Y<sub>6</sub>Al<sub>2</sub>SiS<sub>14</sub> in P3, at 600 K / DFT (r2SCAN) / median mean free path of heat-carrying phonons 15 nm / median group velocity of heat-carrying phonons 3.0 km/s / thermal-conductivity-weighted median phonon lifetime 4.9 ps